Computed values

Compound & Space group & Case & Functional & Remark & Result & observed \\
\hline
LaCo5Ge3 & Pnma & - & r²SCAN & - & density 8.10 g/cm3; E$_{hull}$ (compound itself excluded from the hull) 106 meV atom⁻¹; E$_{coh}$ 4.57 eV atom⁻¹; electronic DOS g(E$_F$) 0.47 per eV per atom & - \\
In2HfO5 & Cmcm & - & GGA-PBEsol & - & low-frequency dielectric constant 13.3 & - \\
AuAg2CsTe2 & C2/m & - & r2SCAN+rVV10 & - & calculated smallest direct band-gap energy E$_g$,dir 0.63 eV; calculated band gap in the presence of spin-orbit coupling 0.52 eV & - \\
CuTi$_3$S$_6$ & R$\bar{3}$ & - & r²SCAN & - & copper electric field gradient (V$_{zz}$) 1.11 ×10²¹ V/m²; asymmetry parameter of the electric field gradient at Cu 0.00; size of the Cu NMR quadrupolar coupling C$_Q$ 5.91 MHz; highest-frequency Cu NQR line 2.95 MHz; sulfur electric field gradient (V$_{zz}$) 3.27 ×10²¹ V/m²; asymmetry parameter of the electric field gradient at S 0.09 & - \\
Ru$_2$NiCuAl$_2$ & P4mm & uniaxially strained by -0.5% along [100] & MACE-MPA-0 (machine-learned potential) & - & strain energy 0.165 meV atom⁻¹; uniaxial stress (+ tensile, − compressive) -0.814 GPa & - \\
LaEuZr$_2$O$_7$ & Imma & - & r2SCAN shifted to the HSE06 gap & - & E$_{onset}$ (direct absorption, α = 1/μm) 3.15 eV; calculated blueshift of the absorption onset from the bandgap 0.16 eV; E$_{onset}$ (direct absorption, α = 10/μm) 4.05 eV; α at 589 nm (direct transitions only) 0.00 per μm; theoretical maximum power conversion efficiency of a 0.5 μm thick solar cell from direct absorption 3.0 % & - \\
Rh$_4$Zn$_2$GaGe & P4/mmm & - & r²SCAN & - & volume per atom 13.3 Å³ per atom & - \\
Ca2ZrS4 & Pbam & - & HSE06 & - & calculated smallest direct band-gap energy E$_g$,dir 2.16 eV; calculated band gap in the presence of spin-orbit coupling 2.16 eV & - \\
a-GeSbSeS (atomic ratio Ge:Sb:Se:S = 33:24:24:19) & - & - & r2SCAN with HSE06's shift & a learned potential made the glass; this method failed a lab check: Tauc gap, between like materials & calculated Tauc band gap 0.654 eV & - \\
La$_5$RuGe$_2$ & Pbam & - & r²SCAN & - & lanthanum 5d density of states at the Fermi energy per eV per lanthanum atom 0.96; lanthanum 4f density of states at the Fermi energy per eV per lanthanum atom 0.088; ruthenium 4d density of states at the Fermi energy per eV per ruthenium atom 0.26; germanium 4s density of states at the Fermi energy per eV per germanium atom 0.006; germanium 4p density of states at the Fermi energy per eV per germanium atom 0.19 & - \\
GeBr4 & P21/c & - & r2SCAN+rVV10 shifted to the HSE06 gap & - & n(0) 1.87; electronic dielectric constant 3.50; index of refraction at 589 nm 1.92; birefringence in the long-wavelength limit 0.009; birefringence at a wavelength of 589 nm 0.010; Abbe coefficient 24 & - \\
KH$_2$F$_3$ & C2/c & - & r2SCAN shifted to the HSE06 gap & - & n (λ = 589 nm, E at 8° to c) 1.32; index of refraction for b-polarized light (589 nm) 1.36; refractive index at 589 nm for light polarized almost perpendicular to the bc plane 1.37 & KH2F3 (phase not stated): refractive index = 1.315 (at 589 nm, greatest principal value) \\
Ia-3 Dy2O3(110) on F-43m SiGe(110) & - & - & r2SCAN+rVV10 & - & separation work 2.01 J m-2; minimum interfacial distance 1.70 Å; interfacial dipole energy -3.19 eV & - \\
Mn3Ga & I4/mmm & - & r2SCAN + spin-orbit coupling & - & magnetocrystalline anisotropy constant -1.21 MJ/m³; magnetocrystalline anisotropy energy -0.15 meV per magnetic atom; spin magnetization 0.69 T & magnetic anisotropy constant = 1 MJ/m³ (D0_22, 298 K), saturation magnetisation = 0.23 T (D0_22, 298 K) \\
Mg5Se2Te3 & I-4m2 & +0.8% uniaxial strain along [001] & HSE06 & - & calculated band gap E$_g$ 3.01 eV & - \\
Ga/Al$_2$O$_3$ interface & - & - & r²SCAN & a learned potential made the glass; this method failed a lab check: effective work function on HfO₂ & effective work function (EWF) 3.983 eV & - \\
Bi$_2$MnSe$_4$ & C2/m & - & r2SCAN+rVV10 & - & volume per atom 26.4 Å³ per atom & - \\
Be2Sn2AsP3 & C2 & - & r²SCAN & - & beryllium phonon band centre 475 1/cm; tin phonon band centre 142 1/cm; arsenic phonon band centre 180 1/cm; phosphorus phonon band centre 296 1/cm & - \\
Sc$_2$GeS$_5$ & Imm2 & - & r2SCAN+rVV10 & - & net spin moment 0.00 μB per atom & - \\
HP-Bi$_2$O$_3$ & P31c & - & r²SCAN & - & Raman shift of the strongest line 138 1/cm; percentage of the total Raman spectral area in the strongest line 30; Raman efficiency dS/dΩ of the most intense line 1600 ×10⁻⁹ per cm per sr; summed Raman efficiency ΣS_i (all peaks) 5400 ×10⁻⁹ per cm per sr; orientationally averaged clamped-ion permittivity 6.38 & - \\
Cs4AgCa3F12 & Im-3m & - & r²SCAN & - & volume per atom 18.3 Å³ per atom & - \\
PbO & Pnma & -3% biaxial strain parallel to (100) & rVV10 & - & calculated band gap E$_g$ 1.51 eV & unstrained PbO (α-PbO litharge, tetragonal, P4/nmm): band gap = 1.92 eV \\
InGeO$_3$ & P$\bar{3}$1m & - & HSE06 & - & electronic dielectric constant 3.62; RI 1.90; birefringence Δn 0.069; normal-incidence reflectance below the band gap 0.097; high-frequency polarizability α$_∞$ 8.11 Å³ per formula unit & - \\
Ni(ClO$_4$)$_2$ & R$\bar{3}$ & - & r2SCAN+U+rVV10 & - & calculated band gap E$_g$ 4.13 eV & - \\